Simulation summary

Task: estimate the vdW-DF-cx result for AlBaRhZr [F-43m, No. 216].
Answer: cell volume V 325.6 Å³ and number of atoms in the cell 16

Q: What does r2SCAN give for wurtz-stannite AgCd₂GaS₄?
A: The unit cell volume is 375.5 Å³ and the number of formula units Z is 2.

Task: estimate the optB86b-vdW result for InMg₂Y₃ [P-3m1, No. 164].
Answer: cell volume V (6 atoms) 157.7 Å³

Q: What does HSE06 give for tetragonal strontium hafnate [I4/mcm, No. 140]?
A: The volume of the conventional unit cell (Z = 4) is 273.6 Å³ and the volume per atom is 13.68 Å³.

Q: What does rev-vdW-DF2 give for MoVTe4 [P-6m2]?
A: The unit-cell volume is 151.1 Å³ and the number of atoms in the cell is 6.

Q: What does PET-MAD-S 1.6 (machine-learned potential) give for MoTi₅ [Cmmm, No. 65]?
A: The unit cell volume is 204.3 Å³ and the number of formula units Z is 2.

Task: estimate the rVV10 result for boron arsenide [Fmm2, No. 42].
Answer: unit cell volume 155.8 Å³ and number of atoms in the cell 8

Q: What does PBEsol give for Cd₃MnS₃Se [Amm2, No. 38]?
A: The unit cell volume is 393.3 Å³ and the number of formula units Z is 2.